When ZnIn<sub>3</sub> (P4/mmm) is calculated with r2SCAN, the formation energy is 0.1 eV per atom.